[r2SCAN] AcSc(BO3)2 (R-3): elastic tensor component C15 = -21.3 GPa
[r2SCAN+rVV10] Cu1 In2 S2 Se2 (#5): elastic tensor component C44 = 19.9 GPa, elastic tensor component C55 = 2.6 GPa, elastic tensor component C66 = 21.1 GPa, elastic tensor component C15 = 3.2 GPa, elastic tensor component C25 = 1.5 GPa, elastic tensor component C35 = 0.3 GPa
[r2SCAN+rVV10] Cs1 Eu1 Se3 Zn1 (#63): elastic tensor component C44 = 7.1 GPa, elastic tensor component C55 = 19.9 GPa, elastic tensor component C66 = 17.0 GPa
[r2SCAN+rVV10] I5 In3 Tl2 (#12): elastic tensor component C11 = 21.8 GPa, elastic tensor component C12 = 19.6 GPa, elastic tensor component C13 = 12.2 GPa, elastic tensor component C22 = 27.1 GPa, elastic tensor component C23 = 7.0 GPa, elastic tensor component C33 = 34.3 GPa
[r2SCAN+rVV10] B2 F8 Ge1 (#12) (remark: elastically unstable): elastic tensor component C11 = 73.2 GPa, elastic tensor component C12 = 15.4 GPa, elastic tensor component C13 = 47.7 GPa, elastic tensor component C22 = 50.4 GPa, elastic tensor component C23 = 31.7 GPa, elastic tensor component C33 = 118 GPa
[r2SCAN] Cu1 La4 Rh1 (#11): elastic tensor component C44 = 16.4 GPa, elastic tensor component C55 = 17.8 GPa, elastic tensor component C66 = 9.5 GPa, elastic tensor component C15 = -7.8 GPa, elastic tensor component C25 = 0.0 GPa, elastic tensor component C35 = -1.1 GPa
[r2SCAN] cubic double perovskite Ba2YRuO6: elastic tensor component C11 = 299 GPa, elastic tensor component C12 = 74.4 GPa, elastic tensor component C44 = 68.5 GPa
[r2SCAN+rVV10] C4H8N2OS (#14): elastic tensor component C44 = 4.0 GPa, elastic tensor component C55 = 6.2 GPa, elastic tensor component C66 = 11.6 GPa, elastic tensor component C15 = -0.1 GPa, elastic tensor component C25 = 3.2 GPa, elastic tensor component C35 = -4.7 GPa
[r2SCAN+rVV10] Ag1 P2 S6 V1 (#13): elastic tensor component C46 = -3.7 GPa
[r2SCAN] B1 Cr1 Fe1 (#69): elastic tensor component C44 = 152 GPa, elastic tensor component C55 = 202 GPa, elastic tensor component C66 = 181 GPa
[r2SCAN] In1 Pt1 Tb1 (#189): elastic tensor component C11 = 158 GPa, elastic tensor component C12 = 91.3 GPa, elastic tensor component C13 = 96.0 GPa, elastic tensor component C33 = 121 GPa, elastic tensor component C44 = 50.8 GPa
[r2SCAN+rVV10] Rb2 S3 U1 (#12): elastic tensor component C11 = 72.8 GPa, elastic tensor component C12 = 26.1 GPa, elastic tensor component C13 = 21.7 GPa, elastic tensor component C22 = 71.9 GPa, elastic tensor component C23 = 21.1 GPa, elastic tensor component C33 = 60.7 GPa
[r2SCAN] Nb1 Ta2 Zn1 (#11): elastic tensor component C44 = 45.7 GPa, elastic tensor component C55 = 64.8 GPa, elastic tensor component C66 = 64.9 GPa, elastic tensor component C15 = -2.6 GPa, elastic tensor component C25 = -15.1 GPa, elastic tensor component C35 = 16.4 GPa
[r2SCAN] Mg1 Nb1 O6 Ta1 (#18): elastic tensor component C11 = 284 GPa, elastic tensor component C12 = 119 GPa, elastic tensor component C13 = 85.3 GPa, elastic tensor component C22 = 239 GPa, elastic tensor component C23 = 111 GPa, elastic tensor component C33 = 227 GPa
[r2SCAN] Al1 As1 Ba2 Pt6 (#166): elastic tensor component C11 = 177 GPa, elastic tensor component C12 = 89.3 GPa, elastic tensor component C13 = 86.0 GPa, elastic tensor component C33 = 147 GPa, elastic tensor component C44 = 19.8 GPa, elastic tensor component C14 = -8.6 GPa
[r2SCAN] Au1 Nb1 Pt1 Ta1 (#99) (remark: elastically unstable): elastic tensor component C11 = 207 GPa, elastic tensor component C12 = 290 GPa, elastic tensor component C13 = 174 GPa, elastic tensor component C33 = 286 GPa, elastic tensor component C44 = 93.2 GPa, elastic tensor component C66 = 79.8 GPa